Calculated properties

NbAg2 in P6/mmm, +2.25% shear strain between [0001] and [1-100] by PBEsol+DMFT → electronic heat capacity coefficient γ 2.406 mJ/(mol K²)
PdAsO4 in I41md by PBEsol+DMFT → electronic heat capacity coefficient γ 12.576 mJ/(mol K²)
PtIrNi in P3m1, on the lattice of PtCoNi by PBEsol+DMFT → electronic heat capacity coefficient γ 11.592 mJ/(mol K²)
Fe5Si in P-62m, +0.5% biaxial strain in the (0001) plane by PBEsol+DMFT → electronic heat capacity coefficient γ 56.202 mJ/(mol K²)